First-principles data

[DFT (r2SCAN)] K2NiF4-type Cs2CdCl4: total magnetic moment per formula unit = 0.00 μB
[DFT (PBE)] Na3BiS3 (R3c, No. 161): total magnetic moment per formula unit = 0.00 μB
[DFT (LDA)] 2H-VS2 (P63/mmc, No. 194): total magnetic moment per formula unit = 0.29 μB
[r²SCAN+D4] LiSbS2 (R-3): total magnetic moment per formula unit = 0.00 μB
[DFT (r2SCAN)] CoGaRhS4 (P4122, No. 91): total magnetic moment per formula unit = 1.00 μB
[DFT (r2SCAN)] Sn2GeSi (Cm, No. 8): total magnetic moment per formula unit = 0.00 μB
[PBE+U] Na2MnGeO4 (Pc, No. 7) (remark: other calculations of this phase find no net moment): total magnetic moment per formula unit = 5.00 μB
[DFT (r2SCAN)] RuAsP (Pmn21): total magnetic moment per formula unit = 0.00 μB